First-principles data

## HgBeSe2 (I-42d), interstitial Se
r2SCAN with HSE06 band edges results
transition level above valence band (+2/+1): 0.41 eV
transition level below conduction band (+2/+1): 1.45 eV
transition level above valence band (+1/0): 0.65 eV
transition level below conduction band (+1/0): 1.20 eV